Task: estimate the r2SCAN result for MnFePt2 (space group P4/mmm, no. 123).
Answer: magnetisation μ0M in r2SCAN 0.00 T